According to r2SCAN+rVV10, Ac2PbGe2 in Cmmm (no spin) has a crystal density of 9.08 g/cc, a cohesive energy per atom of 4.56 eV per atom and a density of states at the Fermi level of 0.56 per eV per atom.
At the r2SCAN+rVV10 with HSE06 band edges level, Zn_Tb in cesium terbium zinc selenide (CsTbZnSe3) in Cmcm shows a 0–0 transition energy for electron capture starting from charge state 0 of 2.10 eV, a relaxation energy for electron capture in charge state 0 of 0.83 eV, an average vibrational quantum for electron capture by a centre of charge 0 of 16 meV, a Huang–Rhys factor S (lower bound, electron capture, q = 0) of 52.8, a classical ΔE_b for nonradiative electron capture at charge 0 of 0.49 eV and an emission peak energy for radiative electron capture in charge state 0 of 1.27 eV.
According to r²SCAN, La2Pd2Pb in P4/mbm has a Bader volume averaged over La sites of 22.3 Å^3, a Bader volume averaged over Pd sites of 24.7 Å^3 and a Bader volume averaged over Pb sites of 32.5 Å^3.
At the r2SCAN+U+rVV10 shifted to the HSE06 gap level, nickel manganese bromide (Ni2MnBr6) in C2/m shows an optical absorption edge at 1 μm⁻¹ (direct transitions only) of 3.32 eV, a computed optical absorption onset relative to E_g of 0.27 eV, an optical absorption edge at 10 μm⁻¹ (direct transitions only) of 3.98 eV, an α_dir(589 nm) of 0.00 per μm and an ideal solar cell efficiency for a 0.5 μm thick absorber with direct absorption only of 2.0 %.
At the AM05 level, ordered Sn0.5Si0.5O2 in Cc (sheared by +4.5% between the [001] and [010] axes) shows a computed electronic band gap of 3.1 eV.
At the r²SCAN level, ordered PtSe0.5S0.5 in Fmmm (uniaxial [100] strain of -2.25%) shows a lowest zone-center optical phonon frequency (negative if imaginary) of 74.98 cm^-1.
At the r²SCAN level, intermetallic MoRh3Ga2 in P4/mmm shows an EFG V_zz (Mo) of 3.09 ×10²¹ V/m², a molybdenum electric field gradient (EFG) asymmetry parameter of 0.00, an absolute value of the nuclear quadrupole coupling constant of molybdenum of 1.64 MHz, a highest NQR transition frequency for Mo of 0.493 MHz, an EFG V_zz (Ga) of -1.79 ×10²¹ V/m² and a gallium electric field gradient (EFG) asymmetry parameter of 0.00.
According to r2SCAN+U, CaLaCrMoO6 in Pc has an effective density of states in the valence band at 300 K of 2.6e+20 cm^-3, an energy separation to the next valence band of the same spin of 0.00 eV and an absolute VBM↑–VBM↓ separation of 0.69 eV.
At the PET-OMAD-S (machine-learned potential) level, strontium tin selenide (SrSnSe2) in R-3m shows a lowest zone-center optical phonon frequency (negative if imaginary) of 58.86 cm^-1.
At the r2SCAN+rVV10 and r2SCAN level, gold scandium telluride (AuScTe2) in P-42_1m shows a square of the largest thickness-shear coupling factor k of 6.8 %, a largest effective transverse piezoelectric coefficient of a clamped film of 0.84 C m⁻² and a (e_31,f²/ε)_max of 4.1 GPa.
According to HSE06, antiperovskite La3AlC has a volume of 28 Å3/atom.
According to r2SCAN shifted to the HSE06 gap, tin vanadium sulfide (SnV3S6) in P6_3/mcm has a computed optical absorption onset relative to E_g of 0.08 eV, an optical absorption edge at 10 μm⁻¹ (direct transitions only) of 0.73 eV, an α_dir(589 nm) of 37 per μm and an ideal solar cell efficiency for a 0.5 μm thick absorber with direct absorption only of 14.5 %.